First-principles data

We ran PET-OMAD-S (machine-learned potential) on Mg2Si2As3P in No. 5 and found that its mean linear expansion coefficient α at 300 K is 11.78 10⁻⁶/K, its average Grüneisen parameter at 300 K is 1.360, its Cp (300 K) is 178.16 J/(mol K) and its entropy at 298.15 K is 228.56 J/(mol K). We ran r2SCAN+rVV10 on Ag2GeTe3 in No. 36 and found that its constant-volume heat capacity at 50 K is 78.0 J/(mol K), its constant-volume heat capacity at 100 K is 118.8 J/(mol K), its constant-volume heat capacity at 200 K is 140.4 J/(mol K), its constant-volume heat capacity at 298 K is 145.2 J/(mol K), its constant-volume heat capacity at 600 K is 148.8 J/(mol K) and its constant-volume heat capacity at 1000 K is 149.4 J/(mol K). When La2Ti2O7 in No. 12 is calculated with r2SCAN meta-GGA, the phonon entropy at 50 K is 24 J/(mol K), the phonon entropy at 100 K is 74 J/(mol K), the phonon entropy at 200 K is 172 J/(mol K), the phonon entropy at 298 K is 250 J/(mol K), the phonon entropy at 600 K is 416 J/(mol K) and the phonon entropy at 1000 K is 549 J/(mol K). When ScZrCoCu in No. 216 is calculated with r2SCAN meta-GGA, the convex hull distance ΔE_hull is 55 meV atom⁻¹, the atomisation energy per atom is 4.82 eV/atom, the density of states at the Fermi level is 0.59 per eV per atom, the band value of the electronic specific heat coefficient is 5.60 mJ/(mol K²) and the density is 6.48 g cm⁻³. We ran r2SCAN meta-GGA on Ag3Ga in No. 44 and found that its convex hull distance ΔE_hull is 23 meV atom⁻¹, its atomisation energy per atom is 2.85 eV/atom, its density of states at the Fermi level is 0.26 per eV per atom, its band value of the electronic specific heat coefficient is 2.44 mJ/(mol K²) and its density is 9.65 g cm⁻³. When ZrTaNb6 in Amm2 (+2.4% shear strain between [001] and [010]) is calculated with PBEsol+DMFT, the electronic heat capacity coefficient is 32.088 mJ/(mol K²). When ScIrCoAl in No. 216 is calculated with PBEsol+DMFT, the electronic heat capacity coefficient is 1.368 mJ/(mol K²). We ran r2SCAN meta-GGA on CaPt4Sn12 in No. 204 and found that its convex hull distance ΔE_hull is 34 meV atom⁻¹, its atomisation energy per atom is 4.15 eV/atom, its density of states at the Fermi level is 0.46 per eV per atom, its band value of the electronic specific heat coefficient is 18.5 mJ/(mol K²), its density is 8.79 g cm⁻³ and its DFT+SOC formation energy is -0.378 eV/atom. We ran r2SCAN meta-GGA on HfNi4Ga3 in No. 123 and found that its convex hull distance ΔE_hull is 77 meV atom⁻¹, its atomisation energy per atom is 4.62 eV/atom, its density of states at the Fermi level is 0.47 per eV per atom, its band value of the electronic specific heat coefficient is 8.80 mJ/(mol K²), its density is 10.03 g cm⁻³ and its DFT+SOC formation energy is -0.430 eV/atom. When NaBi6O4(AsO4)4 in No. 2 is calculated with r2SCAN meta-GGA, the convex hull distance ΔE_hull is 12 meV atom⁻¹, the atomisation energy per atom is 4.10 eV/atom, the density of states at the Fermi level is 0.31 per eV per atom, the band value of the electronic specific heat coefficient is 22.9 mJ/(mol K²), the density is 7.09 g cm⁻³ and the DFT+SOC formation energy is -1.319 eV/atom. When LuIrO4 in No. 58 is calculated with PET-OMat, harmonic, on a structure that the potential relaxed and DFT didn't, the upper-to-lower edge frequency ratio of the lowest phonon band gap (machine-learning potential, 1 if no gap) is 1.1, the MLIP zero-point energy E_ZPE is 63.4 meV atom⁻¹ and the vibrational entropy at 298 K from a machine-learning potential is 127.2 J/(mol K). We ran r2SCAN meta-GGA on monoclinic Sm2MoO6 and found that its phonon entropy at 50 K is 13.5 J/(mol K), its phonon entropy at 100 K is 51.3 J/(mol K), its phonon entropy at 200 K is 126.9 J/(mol K), its phonon entropy at 298 K is 189.9 J/(mol K), its phonon entropy at 600 K is 324.9 J/(mol K) and its phonon entropy at 1000 K is 433.8 J/(mol K).